Within r²SCAN, the (210) B2 YAl surface is found to have a work function of 3.44 eV.
Within r²SCAN+rVV10, the (001) BiThTe surface in #129 is found to have a work function of 3.76 eV.
Within r²SCAN, the (011̄2) Y₂Rh₃Ge surface in #166 (outermost layer RhGe, subsurface Y) is found to have a work function of 4.07 eV.
Within r²SCAN, a (110) film of SrLaAgIn (about 8 Å thick, with Ga for the outermost In) is found to have a work function of 2.98 eV.
the (010) Ca₅Zn₄ surface in #12 (outermost layer Ca₅Zn₄, subsurface Ca₅Zn₄) was studied in r²SCAN, where its work function equals 3.03 eV.
Within r²SCAN, the (100) B2 DyMg surface (outermost layer Mg, subsurface Dy) is found to have a work function of 3.52 eV.
The (100) surface of MgCo2B2 in I4/mmm (3.4 Å film) was studied in GGA-PBEsol, where its work function equals 4.20 eV.
the (101̄0) YbAuSb surface in #186 (12.1 Å film) was studied in r²SCAN, where its work function equals 4.18 eV.
the (100) CuAuSn surface in #139 (4.1 Å film) was studied in r²SCAN, where its work function equals 4.31 eV.
Within r²SCAN, the (001) Cu₃Sn surface in #139 (outermost layer 2 Cu, subsurface CuSn) is found to have a work function of 4.30 eV.
the (112̄0) Ba₂Pt₆SiAs surface in #166 (10.0 Å film) was studied in HISS, where its work function equals 4.27 eV.
Within r²SCAN, the (221) surface of MgZr3N in Pm-3m is found to have a work function of 3.68 eV.
the (201̄) Cu₂IrO₅ surface in #15 (outermost layer 0.5 O (out of 2 O), subsurface O and O) was studied in r²SCAN, where its work function equals 6.32 eV.
the (112̄0) Ni₃Fe surface in #166 (3.7 Å film) was studied in GGA-PBEsol, where its work function equals 4.49 eV.
Within HSE, a (101̄0)-oriented slab of Y₄PdZn₂Al (about 7 Å thick ({211} on the underlying cubic axes), with Ga for the outermost Al) is found to have a work function of 3.20 eV.
The (010) surface of W2Ga2Al7 in C2/m (4.1 Å film) was studied in r²SCAN, where its work function equals 3.99 eV.
Within r²SCAN, the (100) surface of half-Heusler MgNiBi in F-43m (ending in Ni over MgBi) is found to have a work function of 4.03 eV.
Within r²SCAN, the (101̄1) MgZr₂N surface in #166 (outermost layer half a layer of Mg, subsurface Zr) is found to have a work function of 3.50 eV.
The (101) surface of Y2NbRu2 in Immm (ending in Y over 2 Ru) was studied in r²SCAN, where its work function equals 2.79 eV.
Within r²SCAN, the (101) ScRhB₂ surface in #62 is found to have a work function of 2.84 eV.
the (001) LaNi₂In surface in #51 (no spin) was studied in r²SCAN, where its work function equals 3.56 eV.
the (101) CaHgSn surface in #62 was studied in r²SCAN+rVV10, where its work function equals 3.61 eV.
Within r²SCAN, the (0001) omega-Hf surface (outermost layer 2 Hf, subsurface Hf) is found to have a work function of 3.35 eV. Measurements on Hf (hcp, P63/mmc) find a work function of 3.9 eV (photoemission).
the (110) ZrNi₄Sn surface in #216 (outermost layer ZrNi₂Sn, subsurface 2 Ni) was studied in r²SCAN, where its work function equals 4.11 eV.